Calculations on amorphous Ta–Y–La–O (19.1 at.% Ta, 7.1 at.% Y, 6.1 at.% La and 67.6 at.% O) with r2SCAN+rVV10 (remark: a learned potential made the glass) yield a ρ of 7.18 g/cm3.
With r2SCAN, we obtain for LuTi2B6 (R-3m) a mass density of 6.62 g/cm3, a cohesive energy E_c of 6.60 eV atom⁻¹ and a total density of states (TDOS) at E_F of 0.207 per eV per atom.
Calculations on RuSi2O6 (P42/mnm) with r2SCAN yield a mass density of 5.36 g/cm3, an E_hull (compound itself excluded from the hull) of 166 meV per atom and a cohesive energy E_c of 5.88 eV atom⁻¹.
Calculations on TiGeRuO6 (Pc) with r2SCAN yield a mass density of 5.83 g/cm3 and an E_hull (compound itself excluded from the hull) of 14 meV per atom.
With r2SCAN, we obtain for KCu6AlAs2 (R-3m) a mass density of 6.14 g/cm3, a cohesive energy E_c of 3.58 eV atom⁻¹ and a total density of states (TDOS) at E_F of 0.207 per eV per atom.
Calculations on SrMn3Al9 (C2/m) with r2SCAN yield a mass density of 3.81 g/cm3, an E_hull (compound itself excluded from the hull) of 31 meV per atom, a cohesive energy E_c of 3.61 eV atom⁻¹ and a total density of states (TDOS) at E_F of 0.38 per eV per atom.
Calculations on Hg8Te7Se (F-43m) with r2SCAN+rVV10 yield a mass density of 7.85 g/cm3, an E_hull (compound itself excluded from the hull) of 9 meV per atom, a cohesive energy E_c of 1.78 eV atom⁻¹ and a total density of states (TDOS) at E_F of 0.01 per eV per atom.
With r2SCAN, we obtain for Li2UN2 (P-3m1) a mass density of 7.92 g/cm3.
Calculations on HgIn4Te3 (I-42m) with r2SCAN+rVV10 yield a mass density of 5.80 g/cm3, an E_hull (compound itself excluded from the hull) of 116 meV per atom, a cohesive energy E_c of 2.57 eV atom⁻¹ and a total density of states (TDOS) at E_F of 0.01 per eV per atom.
Calculations on Sr3La2As4 (C2/m) with r2SCAN yield a mass density of 4.82 g/cm3, an E_hull (compound itself excluded from the hull) of 40 meV per atom, a cohesive energy E_c of 4.28 eV atom⁻¹ and a total density of states (TDOS) at E_F of 0.03 per eV per atom.
With r2SCAN, we obtain for GaBF4 (I-42m) a mass density of 2.83 g/cm3.
Calculations on amorphous In79W13Si8 oxide with r2SCAN+rVV10 (remark: a learned potential made the glass) yield a ρ of 6.55 g/cm3.
Calculations on Cu2Ga3 (P4/mmm) with r2SCAN yield a mass density of 7.75 g/cm3, a cohesive energy E_c of 3.30 eV atom⁻¹ and a total density of states (TDOS) at E_F of 0.278 per eV per atom.
Calculations on Mg3Cd2O5 (P21/m) with r2SCAN yield a mass density of 5.72 g/cm3, an E_hull (compound itself excluded from the hull) of 58 meV per atom and a cohesive energy E_c of 4.38 eV atom⁻¹.
Calculations on amorphous Si–Al–O–N (30.9 at.% Si, 10.9 at.% Al, 18.6 at.% O and 39.6 at.% N) with r2SCAN+rVV10 (remark: a learned potential made the glass) yield a ρ of 2.943 g/cm3, a Young's modulus of 197.932 GPa, a ⟨CN_cation⟩ of 4.057, an average bond length of 1.754 angstrom and a formation energy per atom (E_form) of -1.679 eV atom⁻¹.
With r2SCAN, we obtain for amorphous ZrTiB (atomic ratio Zr:Ti:B = 52:21:27) (remark: a learned potential made the glass) a ρ of 5.801 g/cm3, an average coordination number Z of 11.547, an average bond length of 2.882 angstrom and a formation energy per atom (E_form) of -0.175 eV atom⁻¹.
With r2SCAN+rVV10, we obtain for amorphous SrTiO3 (remark: a learned potential made the glass) a mass density of 4.22 g/cm3.
Calculations on BiSeCl (P63mc) with r2SCAN+D3(BJ) yield a mass density of 6.025 g/cm3, a mean NN distance of 2.866 angstrom, a unit-cell parameter a of 4.099 angstrom, a c-axis length of 12.25 angstrom and an average distance between Cl and its 3 nearest neighbours of 2.935 angstrom.
With r2SCAN, we obtain for HfRh2Au (P4/mmm) a mass density of 15.29 g/cm3, an E_hull (compound itself excluded from the hull) of -28 meV per atom, a cohesive energy E_c of 5.92 eV atom⁻¹ and a total density of states (TDOS) at E_F of 0.67 per eV per atom.
With r2SCAN, we obtain for CuZn2Ga8 (P4/mmm) (remark: elastically unstable) a mass density of 6.81 g/cm3.
Calculations on PuBr3-type DyCl3 with r2SCAN+rVV10 yield a mass density of 4.75 g/cm3 and an E_hull (compound itself excluded from the hull) of -791 meV per atom. When DyCl3 (C2/m) is measured, the density is 3.67 g/cm³ (273 K).
With r2SCAN+rVV10, we obtain for amorphous Si–Zr–La–O–N (24.8 at.% Si, 7.1 at.% Zr, 5.6 at.% La, 43.1 at.% O and 19.4 at.% N) (remark: a learned potential made the glass) a ρ of 3.919 g/cm3, a Young's modulus of 113 GPa, a ⟨CN_cation⟩ of 4.84, an average bond length of 1.981 angstrom and a formation energy per atom (E_form) of -2.58 eV atom⁻¹.
Calculations on Ta2RuAu (I4/mmm) with r2SCAN yield a mass density of 16.83 g/cm3, a cohesive energy E_c of 6.60 eV atom⁻¹ and a total density of states (TDOS) at E_F of 0.677 per eV per atom.
Calculations on amorphous Si84Ge16 oxide with r2SCAN+rVV10 (remark: a learned potential made the glass) yield a ρ of 2.549 g/cm3, a Young's modulus of 63.563 GPa, a ⟨CN_cation⟩ of 4.020, an average bond length of 1.643 angstrom and a formation energy per atom (E_form) of -2.757 eV atom⁻¹.